Calculated properties

[r2SCAN] Ag2InS3 (Cc, no. 9): Ag 4d contribution to N(EF) in states per eV per Ag atom = 0.48, In 5s contribution to N(EF) in states per eV per In atom = 0.008, In 5p contribution to N(EF) in states per eV per In atom = 0.037, S 3p contribution to N(EF) in states per eV per S atom = 0.76
[r2SCAN] VW5Mo2 (I4/mmm, no. 139): unscreened intraband plasma energy = 7.10 eV, energy of the lowest plasmon mode = 15.61 eV, localized surface plasmon resonance quality factor −ε1/ε2 at 633 nm = 0.05, αs (opaque sample) = 37 %, luminous transmittance of a 10 nm thick film = 19 %, width of the hyperbolic region = 0.00 eV
[HSE06] NbNiGe (P4/nmm, no. 129): density of states N(E) averaged over approximately EF ± 0.2 eV = 0.626 states/eV per atom
[r2SCAN shifted to the HSE06 gap] Li5GaO4 (Pbca): optical absorption edge at 1 μm⁻¹ (direct transitions only) = 5.69 eV, calculated E_onset − Eg = 0.00 eV, optical absorption edge at 10 μm⁻¹ (direct transitions only) = 6.11 eV, coefficient of direct absorption for 589 nm light = 0.00 per μm, ideal solar cell efficiency η (thickness L = 0.5 μm, direct absorption) = 0.0 %
[r2SCAN+rVV10] RuBrF4 (P1, no. 1): energy above the hull (EAH) = 40 meV/atom, cohesive energy (E_coh) = 3.54 eV per atom, D_calc = 3.86 g/cm³
[r2SCAN with HSE06 band edges] chalcopyrite AgAlSe2 (I-42d), Ag vacancy, in the growth that favours it most: defect formation energy at the valence band maximum (q = 0) = 0.94 eV, defect formation energy at the valence band maximum (q = -1) = 1.06 eV
[r2SCAN] Y5Al (P4/mmm, no. 123), (101) facet, terminated by YAl over Y: workfunction = 3.41 eV
[r2SCAN] BaZrO3 (Imma, no. 74), (001) facet, terminated by half a plane of O over BaZrO: out-of-plane displacement of outer oxygen atoms (positive away from the slab centre) = -0.42 Å
[r2SCAN+rVV10] C2H20GaNO14S2 (P2_1, no. 4): energy above the hull (EAH) = 52 meV/atom, cohesive energy (E_coh) = 3.93 eV per atom, D_calc = 1.97 g/cm³
[LDA] CoSi2 (C2/m, no. 12): density of states N(E) averaged over approximately EF ± 0.2 eV = 0.416 states/eV per atom
[r2SCAN+rVV10] Si0.848C0.152:H glass (34 at.% H, 2.097 g/cc) (remark: a learned potential made the glass; the alloy has partly unmixed): glass-limit thermal conductivity at room temperature from Cahill's formula = 1.2 W/(m K), Cahill–Pohl κ_min(T → ∞) = 1.5 W/(m K), longitudinal sound velocity vl = 7.12 km s⁻¹, shear sound velocity = 3.98 km s⁻¹
[r2SCAN+rVV10] Ca5In2Sb6 (Pbam, no. 55): energy offset between the first and second valence bands = 0.00 eV
[r2SCAN with HSE06 band edges] 2H-YCuO2, O vacancy defect (remark: further charges may be stable): zero-phonon line for electron capture in charge state +1 = 2.61 eV, relaxation energy for electron capture in charge state +1 = 0.79 eV, ⟨ħω⟩ (e⁻ capture, initial q = +1) = 33 meV, lower bound to the Huang-Rhys S factor for electron capture at a centre in charge state +1 = 23.8, classical nonradiative multiphonon (NMP) barrier for electron capture in charge state +1 = 1.05 eV, emission peak energy for radiative electron capture in charge state +1 = 1.82 eV
[r2SCAN] BaCu2Ge (Pmmn, no. 59), (001) facet: γ_surf = 0.74 J m⁻²
[rMS-RPBEl] In2GaAlAs3P (Cm): atomic volume = 25.4 Å³ per atom
[r2SCAN+rVV10] Zr2Sb2S7 (Imm2), (010) surface, ending in S over Sb and 2 S, from the bulk band edges: conduction band minimum below the vacuum level = 5.01 eV